Calculated properties

Formula  Symmetry  Method  Result
Co4Ni  I4/m  DFT-r2SCAN  conventional cell volume (10 atoms) 107.0 Å³
C1 Li5 Nd4  I4mm, No. 107  r2SCAN+rVV10  volume of the unit cell (Z = 2) 509.6 Å³
As2 Na3 Sb1 Sr3  P-62m, No. 189  DFT-r2SCAN  unit-cell volume 256.5 Å³; number of formula units Z 1
Al4 As4 S1 Zn1  R3m, No. 160  DFT-PBEsol  unit cell volume (hexagonal axes) 665.2 Å³; number of formula units Z 3; volume per atom 22.17 Å³
WP (tungsten phosphide)  P-6m2, No. 187  SCAN  unit cell volume 28.56 Å³; number of formula units Z 1; volume per atom 14.28 Å³
As1 Au1 Te1  Cm, No. 8  r2SCAN+rVV10  cell volume V (Z = 2) 146.7 Å³
As4 Ga5 N1  I-4, No. 82  r2SCAN+SOC  cell volume 397.2 Å³; number of atoms in the cell 20
2H-tungsten diselenide  P6_3/mmc, No. 194  PBE+D3(BJ)  cell volume 118.8 Å³; number of atoms in the cell 6
Mo3 W4  R-3m, No. 166  DFT-r2SCAN  cell volume (hexagonal axes) 331.5 Å³; number of atoms in the cell 21
In3Ga2AlP6  P-4m2  DFT-PBEsol  conventional cell volume 272.2 Å³; number of atoms in the cell 12
KLiBaH4  I4mm  rev-vdW-DF2  unit cell volume 218.7 Å³; number of formula units Z 2; volume per atom 15.62 Å³
Bi2 Ga1 Tl1  P4/mmm, No. 123  PET-OMAD-S (machine-learned potential)  unit cell volume 110.5 Å³; number of formula units Z 1
Zr4InSiN2  P-6m2  DFT-r2SCAN  unit cell volume 132.0 Å³; number of atoms in the cell 8; volume per atom 16.50 Å³
Be4IrGa  F-43m  MS0  unit cell volume (Z = 4) 227.0 Å³
Co1 Pt1 Si2  Pmc2_1, No. 26  DFT-PBEsol  volume of the unit cell 104.4 Å³; number of formula units Z 2; volume per atom 13.05 Å³
Rb2PdC2  P-3m1  MACE-MPA-0 (machine-learned potential)  conventional cell volume (Z = 1) 128.4 Å³